Computed values

r2SCAN+rVV10 predicts that AuBi2 intermetallic in Pa-3 has a K_0 of 75 GPa.
HSE06 predicts that VTeSe4 in C2/m has a theoretical band gap of 0.0 eV.
r2SCAN predicts that a (041) slab of thorium germanide ThGe2 in Cmmm has a surface energy per unit area of 1.1 J/m^2.
r2SCAN predicts that IrPt2Cu intermetallic in R-3m has an Ir 5d contribution to N(E_F) in states per eV per Ir atom of 1.45, a Pt 5d contribution to N(E_F) in states per eV per Pt atom of 1.00 and a Cu 3d contribution to N(E_F) in states per eV per Cu atom of 0.27.
r2SCAN gives Ti8ON4 in P-4m2 a ⟨q_Bader⟩(Ti) of 1.17 e, a ⟨q_Bader⟩(O) of -1.54 e and a ⟨q_Bader⟩(N) of -1.95 e.
r2SCAN+rVV10 predicts that rhombohedral Sb2Se3 has a ⟨q_Bader⟩(Sb) of 0.98 e and a ⟨q_Bader⟩(Se) of -0.66 e.
PBEsol gives the cesium sodium lanthanum bromide CsNa2LaBr6 in R3 a G_H of 4.56 GPa, an E_VRH of 12.25 GPa, a single-crystal elastic constant C11 of 19.08 GPa, a single-crystal elastic constant C12 of 11.31 GPa and a single-crystal elastic constant C13 of 9.22 GPa.
r2SCAN+rVV10 predicts that Ni(NH2SO3)2·4H2O in P-1 has an atomic volume of 9 Å³ per atom.
r2SCAN+U gives the manganese gallium iridium oxide MnGaIrO6 in C2/c (T = 300 K) a median free path of the heat carriers of 62 nm, a v_median of heat-carrying phonons of 3.1 km s⁻¹ and a median lifetime of heat-carrying phonons of 17 ps.
r2SCAN gives the bismuth copper tungsten oxide BiCuW2O8 in P-1 a mean Bi Bader volume of 17.5 Å³, a mean Cu Bader volume of 14.2 Å³, a mean W Bader volume of 9.2 Å³ and a mean O Bader volume of 13.7 Å³.
r2SCAN gives a (110) slab of L21 SmCu2In (terminated by SmCu2In over SmCu2In) an outward displacement of the outermost Sm atoms relative to the slab centre of 0.22 Å, an outward displacement of the outermost Cu atoms relative to the slab centre of -0.14 Å and an outward displacement of the outermost In atoms relative to the slab centre of -0.07 Å.
r2SCAN gives V3Al2 intermetallic in C2/c a real part of the dielectric function at 633 nm of 2.8 and an imaginary part of the dielectric function at 633 nm of 27.